Calculations on CaRh2Ge2 (I4/mmm, No. 139) with DFT (r2SCAN) yield a ħω_p,a of 3.8 eV and a c-axis plasma frequency of 5.2 eV.
Calculations on a Ca monovacancy (V_Ca) in barium calcium tungstate (I4/m, No. 87) (optimal growth conditions for forming the defect) with r²SCAN with HSE06 band edges yield a defect formation energy at the valence band maximum (q = +1) of 1.39 eV and a defect formation energy at the valence band maximum (q = -2) of 5.42 eV.
With r²SCAN+rVV10, we obtain for Ca3PbCl8 (R-3m, No. 166) an E_above_hull of 44 meV/atom, an atomization energy per atom of 4.12 eV atom⁻¹, a D_calc of 3.02 g/cc and an E_form (SOC) of -2.402 eV atom⁻¹.
Calculations on C12H18Br6 (P-1) with r²SCAN+rVV10 yield an atomic volume of 11.8 Å3/atom.
With r²SCAN shifted to the HSE06 gap, we obtain for KH4Cl5 (I41/a, No. 88) a photon energy hν at the 1 per micron onset of direct absorption of 7.21 eV, a theoretical absorption onset relative to the band gap of 0.24 eV, a photon energy hν at the 10 per micron onset of direct absorption of 7.77 eV, an optical absorption coefficient for vertical transitions at a wavelength of 589 nm of 0.00 per μm and a photovoltaic efficiency limit of a 0.5 μm film from direct optical transitions of 0.0 %.
With DFT-PBEsol, we obtain for ordered Ga0.625Al0.375Sb0.75As0.25 (Cm, No. 8) a m_e* of 0.04 m₀.
Calculations on BaNiNp2S4 (Cmcm) with DFT (r2SCAN) yield a distance between the nearest nickel and sulfur atoms of 2.27 angstrom, a distance between the nearest neptunium and sulfur atoms of 2.70 angstrom and a distance between the nearest barium and sulfur atoms of 3.10 angstrom.
With DFT (r2SCAN), we obtain for Li2ZnSn (Fm-3m, No. 225) an unscreened intraband plasma energy of 7.07 eV, an energy of the lowest plasmon mode of 12.70 eV, a localized surface plasmon resonance quality factor −ε_1/ε_2 at 633 nm of 0.30, a percentage of solar radiation absorbed by an opaque slab of 27 %, a light transmittance τ_v of a 10 nm layer of 11 % and a ⟨ε_2^inter⟩ (800–2500 nm) of 21.
With DFT (r2SCAN), we obtain for Sr2Ni4Ga3Si (P-4m2) (remark: metallic, and in good metals electrons carry most of the heat) a K/μ of 2.95, a longitudinal wave velocity of 4.48 km s⁻¹, a transverse speed of sound of 2.16 km s⁻¹, a mean sound speed of 2.43 km s⁻¹, a Debye temperature of 280 K and an amorphous limit of the lattice thermal conductivity of 0.73 W/(m K).
With rSCAN, we obtain for La2ZnCd3 (P-6m2) an electronic density of states near the Fermi level (within about 0.4 eV) of 0.763 states/eV per atom.
With r²SCAN+rVV10, we obtain for SnTe(110) with a V(110) overlayer a shortest interatomic distance across the interface of 2.62 angstrom and an interface dipole barrier of 0.563 eV.
With rev-vdW-DF2, we obtain for double perovskite barium nickel tungstate an E_form of -2.50 eV atom⁻¹.
With r²SCAN+rVV10, we obtain for La2LuNiAl3Ge2 (Amm2) (+3% uniaxial strain along [010]) an electronic density of states near the Fermi level (within about 0.2 eV) of 0.466 states/eV per atom.
With DFT (r2SCAN), we obtain for lithium permanganate (Cmcm, No. 63) a m_h* along a of 1.4 m₀, a hole effective mass along b of 2.9 m₀ and a hole effective mass along the c axis of 8.8 m₀.
With DFT (r2SCAN), we obtain for 99Ru Mössbauer spectroscopy of LaRuGa (Pnma, No. 62) a δ_IS (Ru, rel. to Ru metal) of -0.32 mm/s, a signed quadrupole coupling constant (QCC) of Ru of 0.74 mm/s, a Ru-site V_zz of 9.52 ×10²¹ V/m² and an asymmetry parameter η of the Ru EFG tensor of 0.36.
With evGW0@PBEsol, we obtain for NaF5 (I41/amd, No. 141) (at p = 5 GPa) a strong-absorption onset (α = 10 μm⁻¹) of 1.986 eV, a power reflection coefficient at 589 nm of 59.76 %, a n at 589 nm of 7.303, an imaginary refractive index (589 nm) of 1.911, a n at 193 nm of 0.293 and an imaginary refractive index (193 nm) of 0.479.
With DFT (r2SCAN), we obtain for a (100)-oriented yttrium ruthenate surface (Fd-3m, No. 227) (top layer half a plane of Y2Ru2, then O, from the bulk band edges) an E_vac − E_CBM of 3.23 eV.
Calculations on Ba6PSe2I3 (C2/m, No. 12) with r²SCAN+rVV10 yield a barium 5d density of states at the Fermi energy per eV per barium atom of 0.72, a phosphorus 3p density of states at the Fermi energy per eV per phosphorus atom of 0.042, a selenium 4p density of states at the Fermi energy per eV per selenium atom of 0.029 and an iodine 5p density of states at the Fermi energy per eV per iodine atom of 0.032.
With DFT (r2SCAN), we obtain for Ti2WGa (P4/mmm, No. 123) a ⟨ε_2^inter⟩ (800–2500 nm) of 24.
With DFT (r2SCAN), we obtain for Nb3S2 (I4/mmm, No. 139) a magnetization M of 0.00 μB per atom.
Calculations on Ba3GaO4F (I4/mcm, No. 140) with DFT (r2SCAN) yield an E_form of -2.96 eV atom⁻¹.
Calculations on ZnAl2O4(110) with a NiSb2(110) overlayer with r²SCAN+rVV10 (remark: this method failed a lab check: work of separation) yield a separation work of 0.96 J m-2.
With hybrid DFT (HSE06), we obtain for SrCu2GeS4 (P3121) a theoretical direct band gap of 2.51 eV and a D_calc of 4.11 g/cc. When SrCu2GeS4 (trigonal) is measured, the density is 4 g/cm³ (directly measured density).
With PBEsol+DMFT at 600 K with no U on the anions, paramagnetic, at long wavelengths, we obtain for CaLa2CoO6 (P21/c, No. 14) (double counting: following, bands: pbesol, kelvin: 600, wavelength: 633) a long-wavelength refractive index from DMFT of 2.863.